DFT results

With DFT (r2SCAN), we obtain for Sc4S [R-3m, rhombohedral] a unit cell volume (hexagonal axes, Z = 3) of 342.4 Å³ and a volume per atom of 22.83 Å³.

Calculations on L21 MnCo2Ge with PET-OMat-S (machine-learned potential) yield a volume of the conventional unit cell (16 atoms) of 188.6 Å³.

Calculations on Ba2SrCaBi2 [P-4m2] with hybrid DFT (HSE06) yield a unit cell volume of 249.0 Å³ and a number of formula units Z of 1.

Calculations on Cs3TbEr2Se6 [C2/m, monoclinic] with r2SCAN+rVV10 yield a conventional cell volume (24 atoms) of 755.8 Å³.

Calculations on ScKS2O8 [C2/m, monoclinic] with DFT-PBEsol yield a volume of the unit cell of 357.2 Å³, a number of formula units Z of 2 and a volume per atom of 14.88 Å³.

With DFT-PBEsol, we obtain for NiPd [P4/nmm, tetragonal] a unit cell volume of 50.26 Å³, a number of atoms in the cell of 4 and a volume per atom of 12.57 Å³.

With DFT (r2SCAN), we obtain for MnNiRhAl [F-43m] a cell volume V of 206.6 Å³, a number of atoms in the cell of 16 and a volume per atom of 12.91 Å³.

Calculations on Fe2PtPdNi4 [P4/mmm] with DFT (LDA) yield a unit cell volume of 91.91 Å³ and a number of formula units Z of 1.

Calculations on PtNiCu2 [P4/mmm, tetragonal] with HSEsol yield a unit cell volume of 48.12 Å³, a number of atoms in the cell of 4 and a volume per atom of 12.03 Å³.

Calculations on NaSr2RbCl6 [R3] with DFT (r2SCAN) yield a conventional cell volume (hexagonal axes) of 964.9 Å³ and a number of formula units Z of 3.

Calculations on Cs2HgSe2 [Pbam] with PBE0 yield a unit cell volume of 427.0 Å³ and a number of atoms in the cell of 10.

With DFT-PBE, we obtain for GaVMoO7 [Pm, monoclinic] a conventional cell volume of 660.6 Å³ and a number of atoms in the cell of 20.

Calculations on U2Nb [P6/mmm, hexagonal] with PET-OMat-S (machine-learned potential) yield a unit cell volume of 57.93 Å³, a number of atoms in the cell of 3 and a volume per atom of 19.31 Å³.

Calculations on Ca2HfPt4Ga3 [P-4m2] with DFT (r2SCAN) yield a unit-cell volume (10 atoms) of 192.9 Å³.

With CHGNet 0.3.0+D3(BJ) (machine-learned potential), we obtain for 19H-SiC [P3m1] a unit cell volume (38 atoms) of 389.9 Å³.

With DFT (LDA), we obtain for ordered AlSe0.5S0.5 [R3m, rhombohedral] a conventional cell volume (hexagonal axes) of 267.7 Å³ and a number of atoms in the cell of 12.

Calculations on CuCoIn2Se5 [Cmcm] with r2SCAN+rVV10 yield a volume of the conventional unit cell (36 atoms) of 775.8 Å³ and a volume per atom of 21.55 Å³.

Calculations on Au2HgSiSe3Te [Cm, monoclinic] with DFT-PBEsol yield a unit-cell volume (Z = 2) of 403.2 Å³.

With DFT-PBE, we obtain for fcc Ca a conventional cell volume of 160.1 Å³ and a number of atoms in the cell of 4.

With DFT (r2SCAN), we obtain for Mo2CuAl [P4/mmm, tetragonal] a cell volume of 57.69 Å³ and a number of formula units Z of 1.

With DFT (r2SCAN), we obtain for ordered P2Se0.5S2.5 [C2221, orthorhombic] a unit cell volume (40 atoms) of 1195 Å³.

With SevenNet-0 (machine-learned potential), we obtain for WMo3 [Cmmm] a cell volume V (8 atoms) of 128.1 Å³ and a volume per atom of 16.02 Å³.

With hybrid DFT (HSE06), we obtain for LuBiO4 [I41/a, tetragonal] a volume of the conventional unit cell of 305.4 Å³ and a number of atoms in the cell of 24.

With DFT-PBEsol, we obtain for Pt9GaSn2 [P-3m1, trigonal] a conventional cell volume (Z = 1) of 187.5 Å³ and a volume per atom of 15.63 Å³.

Calculations on gaspéite (NiCO3) with DFT (LDA) yield a unit cell volume (hexagonal axes) of 250.5 Å³ and a number of formula units Z of 6.

Calculations on Hf4Ta4Ga3Si [P2, monoclinic] with DFT (r2SCAN) yield a volume of the conventional unit cell (Z = 1) of 213.0 Å³.

Calculations on Na2Rh3Se6 [C2/m, monoclinic] with DFT (r2SCAN) yield a unit cell volume (22 atoms) of 481.1 Å³.

Calculations on Li2InYSe4 [P2/m, monoclinic] with DFT (r2SCAN) yield a cell volume V of 179.7 Å³ and a number of formula units Z of 1.

With PET-OMAD-S (machine-learned potential), we obtain for Mg3CdS4 [P-4m2, tetragonal] a cell volume V of 184.5 Å³ and a number of formula units Z of 1.

With DFT (r2SCAN), we obtain for Ca3Ga2Si [Pnma, orthorhombic] a cell volume of 620.4 Å³, a number of formula units Z of 4 and a volume per atom of 25.85 Å³.

With DFT (r2SCAN), we obtain for Mg2ZnS3 [Cmc21] a volume of the unit cell (24 atoms) of 519.4 Å³.

With SevenNet-0+D3(BJ) (machine-learned potential), we obtain for NaLiZnTe2 [P3m1, trigonal] a cell volume of 124.9 Å³ and a number of formula units Z of 1.